DFT results

EuBi2O4I [#123], T/K = 300 | r²SCAN | lattice thermal conductivity (a): 9.0 W/(m K) | lattice thermal conductivity (b): 9.0 W/(m K) | lattice thermal conductivity (c): 1.4 W/(m K)